Computed values

crystal  symmetry  theory  result
B2 IrAl  Pm-3m  SevenNet-0 (machine-learned potential)  cell volume (Z = 1) 27.50 Å³
TlK  #174  r²SCAN  volume of the unit cell (Z = 12) 1015 Å³
NaSbP$_{2}$  #227  SevenNet-l3i5 (machine-learned potential)  cell volume V 1312 Å³; number of atoms in the cell 32
Zn$_{3}$PdY$_{3}$Ge$_{2}$  #189  PET-OMat-S (machine-learned potential)  unit cell volume 179.4 Å³; number of atoms in the cell 9
CuNiCo  #44  PET-OMat-S (machine-learned potential)  unit cell volume (6 atoms) 66.77 Å³
beta′-AgCd  -  DFT-LDA  cell volume V (2 atoms) 34.96 Å³; volume per atom 17.48 Å³
Pt$_{2}$CoTe$_{4}$  #227  vdW-DF-cx  unit cell volume 1300 Å³; number of atoms in the cell 56; volume per atom 23.22 Å³
PbZnSeTe  Cc  GGA-PBEsol  unit cell volume 454.0 Å³; number of formula units Z 4
LiZn2O2(OH)  Cmc21  r2SCAN+D4  cell volume V (Z = 4) 280.8 Å³
W2Mo8AlNi  P-1  EAM (force field)  conventional cell volume 187.0 Å³; number of atoms in the cell 12
W2IrRh  I4/mmm  r²SCAN  volume of the unit cell 118.0 Å³; number of formula units Z 2
Cd$_{3}$K$_{2}$GeP$_{4}$  #164  r²SCAN  cell volume (Z = 2) 499.0 Å³